Simulation summary

BrCl3Rb4 [Cmmm, No. 65] by r²SCAN+rVV10 → electron effective mass 0.42 m_e
Bi2Na3Te6U [C2/m, No. 12] by r²SCAN+rVV10 → electron effective mass 0.70 m_e
Ga4O8Ti [C2/m, No. 12], at 4 GPa by PBEsol → electron effective mass 0.93 m_e
O11P2W2 [Pnnm, No. 58] by r²SCAN → electron effective mass 3.60 m_e
Cl19LiNb6 [Pmma, No. 51] by r²SCAN+rVV10 → electron effective mass 11.00 m_e
Al2F10GePb [C2, No. 5] by MGGAC → electron effective mass 1.63 m_e
C30H36S4 [P-1, No. 2] by r²SCAN+rVV10 → electron effective mass 10.00 m_e
GeMg4O8Si [P3m1, No. 156] by PBEsol → electron effective mass 0.41 m_e
Cd3MgSeTe3 [P3m1, No. 156] by PBEsol+D3(BJ) → electron effective mass 0.10 m_e
KNaSbTl [F-43m, No. 216] by r²SCAN+rVV10 → electron effective mass 0.38 m_e
Ac2N6P2Ti [R-3m, No. 166] by r²SCAN → electron effective mass 1.30 m_e
F6Hg3SnTe2 [C2/m, No. 12] by r²SCAN+rVV10 → electron effective mass 0.49 m_e
AmO4Sr2 [Pbam, No. 55] by r²SCAN → electron effective mass 4.10 m_e
AuCNO [Cmcm, No. 63] by optB86b-vdW+U → electron effective mass 0.78 m_e
AsBeLi [P6_3mc, No. 186] by PBEsol → electron effective mass 0.41 m_e
HgAl4As4Se [R3m] by BLYP → electron effective mass 0.11 m_e
Cl2FLa [R3m, No. 160], +1.5% uniaxial strain along [1-100], other dimensions held by HSE06+D3 → electron effective mass 1.33 m_e
C9H5N [P-1, No. 2], +0.75% biaxial strain in the (001) plane by HSE06+D3(BJ) → electron effective mass 1.91 m_e
CuInO3SeSr2 [P4/nmm, No. 129] by r²SCAN → electron effective mass 0.23 m_e
AgBaErSe3 [Cmcm, No. 63] by r²SCAN+rVV10 → electron effective mass 0.64 m_e
Br4F2K2V [I4/mmm, No. 139] by r²SCAN+U+rVV10 → electron effective mass 18.00 m_e
Ba6N6OW2 [R-3, No. 148] by r²SCAN → electron effective mass 1.80 m_e
AlLaPbS4 [P2_1/m, No. 11] by PBEsol → electron effective mass 0.78 m_e
Al4Ga2P3Sb3 [P-4m2, No. 115], -2.4% biaxial strain in the (001) plane by PBEsol+D3 → electron effective mass 0.27 m_e